Sc2ZrCd2B4 (P-3m1, trigonal) / r2SCAN / total magnetic moment per formula unit: 0.00 μB
CrRh6Pd (P4/mmm, tetragonal) / r2SCAN (remark: doubtful) / total spin moment per formula unit: 0.15 μB
Sr2MnSbO6 (I4/m) / HSE06 / total spin moment: 4.0 μB/formula unit
rock-salt lanthanum monotelluride / r2SCAN / net magnetic moment: 0.00 μB per formula unit
CoTiO3 (R-3) / LDA (remark: other calculations of this phase find no net moment) / magnetic moment: 3.00 μB per formula unit
Nb2Se3 (C2/m, monoclinic) / r2SCAN / magnetic moment per formula unit: 0.1 μB
Lu2Be4O (P-6m2, hexagonal) / r2SCAN / total magnetic moment: 0.00 μB per formula unit
Ti2AlO (P6_3/mmc, hexagonal) / r2SCAN / total magnetic moment: 0.00 μB/formula unit
tellurium dioxide (Fdd2, orthorhombic) / r2SCAN+rVV10 / magnetic moment per formula unit: 0.00 μB
Mg2ZnO3 (P-3m1, trigonal) / HSE06 / magnetic moment: 0.00 μB per formula unit
Ta4NbAs2P3 (P63/mmc) / r2SCAN / net magnetic moment: 0.00 μB per formula unit
AlVI6 (C2/m, monoclinic) / r2SCAN+rVV10 / total magnetic moment per formula unit: 0.00 μB
V7Mn5C4 (P4/mmm, tetragonal) / PBEsol / magnetic moment: 2.21 μB/formula unit
Nb4BS4 (I4/mcm) / r2SCAN / total spin moment per formula unit: 0.00 μB
ThNiCu (P-6m2) / r2SCAN / magnetic moment per formula unit: 0.00 μB
MoReSe4 (P-6m2, hexagonal) / r2SCAN (remark: another spin order may be lower) / net moment per formula unit: 0.99 μB